Simulation summary

a molybdenum phosphide (10-10) (P-6m2)/PZT 50/50 (100) (I4mm) [perovskite (110)] Schottky contact was studied in r2SCAN+rVV10 with HSE06 band edges (remark: this method failed a lab check: a barrier's change between two metals on one substrate), where its hole barrier equals 2.80 eV.

the 4H-SiC/La$_{0.9}$Hf$_{0.1}$O$_{0.94}$N$_{0.4}$ interface was studied in r2SCAN with hybrid band edges (remark: a learned potential made the glass), where its hole barrier equals 0.162 eV.

Within r2SCAN with hybrid band edges, the gallium nitride/B$_{0.8}$Mg$_{0.2}$O$_{1.2}$N$_{0.13}$ interface (remark: a learned potential made the glass) is found to have a hole barrier of 1.198 eV.

Within r2SCAN with HSE06 band edges, a Sc$_{3}$Mo/zirconia gate stack (remark: a learned potential made the glass; doubtful) is found to have a hole barrier of 4.287 eV.

Within r2SCAN with HSE06 band edges, Al3Ni on amorphous HfSiO4 (remark: a learned potential made the glass; doubtful) is found to have a hole barrier of 4.75 eV.

Within r2SCAN with hybrid band edges, the gallium nitride/La$_{0.8}$Be$_{0.2}$O$_{1.4}$ interface (remark: a learned potential made the glass) is found to have a hole barrier of 0.441 eV.

a MoTl/zirconia gate stack was studied in r2SCAN with HSE06 band edges (remark: a learned potential made the glass; doubtful), where its hole barrier equals 3.888 eV.

Within r2SCAN with HSE06 band edges, a Ca$_{3}$Au/silica gate stack (remark: a learned potential made the glass; doubtful) is found to have a hole barrier of 6.073 eV.